At the HSE06+BSE level, PbZn2O3 (space group Immm) shows a binding energy E_bind of the lowest momentum-direct exciton of 0.317 eV, a lowest bright exciton energy of 2.653 eV and a refractive index at 589 nm including excitonic effects of 2.795. At the HSE06+BSE level, BaAlGaB2O7 (space group R3) (+1.2% uniaxial strain along [11-20]) shows a binding energy E_bind of the lowest momentum-direct exciton of 1.336 eV, a lowest bright exciton energy of 4.793 eV and a refractive index at 589 nm including excitonic effects of 1.672. At the HSE06+BSE level, cubic strontium difluoride (space group Fm3̄m, #225) (relaxed from the fluorite structure) shows a binding energy E_bind of the lowest momentum-direct exciton of 1.357 eV, a lowest bright exciton energy of 7.786 eV and a refractive index at 589 nm including excitonic effects of 1.567. When it is measured, the refractive index is 1.438 (at 589 nm, 298 K). According to HSE06+BSE, orthorhombic bromine(V) fluoride (BrF₅) (space group Cmc2₁, #36) has a binding energy E_bind of the lowest momentum-direct exciton of 3.389 eV and a lowest bright exciton energy of 2.366 eV.